Simulation summary

According to DFT-r2SCAN, intermetallic Y$_3$Ir$_2$In (space group P4/mmm, no. 123) has a magnetic moment per atom of 0.0 μB per atom.
According to rev-vdW-DF2, Pb$_4$Sb$_3$ (lead antimonide) (space group R-3m, no. 166) has a magnetic moment per atom of 0.0 μB per atom.
At the DFT-r2SCAN level, intermetallic Hf$_2$MnCo$_2$ (space group Immm, no. 71) shows a magnetic moment per atom of 0.0 μB per atom.
According to DFT-r2SCAN, Ti$_2$ON (space group R-3m, no. 166) has a magnetic moment per atom of 0.0 μB per atom.
According to DFT-r2SCAN, intermetallic Sc$_2$MnGa$_3$ (space group P6$_3$/mmc, no. 194) has a magnetic moment per atom of 0.3 μB per atom.
At the r²SCAN+U level, V(BF$_4$)F (space group C2/c, no. 15) shows a magnetic moment per atom of 0.0 μB per atom.
According to r²SCAN+rVV10, CaMn$_2$P$_2$ (calcium manganese phosphide) (space group I4/mmm, no. 139) has a magnetic moment per atom of 0.0 μB per atom.
At the DFT-r2SCAN level, MgTi4C4O (space group I4/mmm) shows a magnetic moment per atom of 0.0 μB per atom.